Computed values

1. R-3 CaSnO3(10-14) on P4/nmm CaHI(001), fit 2: r2SCAN+rVV10 work of separation 0.287 J/m², shortest distance across 2.99 Å, interface dipole 0.315 eV
2. YBiSn₂O₇ (Imma): r2SCANh volume 13.1 Å³ per atom
3. BiSc6Se5 (C2/m): r²SCAN volume 21.4 Å³ per atom
4. KAlS₂ (P4̄m2): WC formation energy -1.16 eV per atom